{"formula": "orthorhombic lithium cobalt oxide Li₅CoO₄", "sg": "No. 41", "xc": "a test of r²SCAN+U's magnetic order (no splitting calculated)", "remark": "not an altermagnet", "mean altermagnetic spin-splitting energy calculated with the HSE06 hybrid functional [eV]": 0.000}
{"formula": "NiAs2O4", "sg": "P42/mbc", "xc": "a study of an altermagnet's splitting in HSE06 (with r²SCAN+U's k-mesh correction)", "remark": "from a coarse k-mesh", "mean altermagnetic spin-splitting energy calculated with the HSE06 hybrid functional [eV]": 0.033}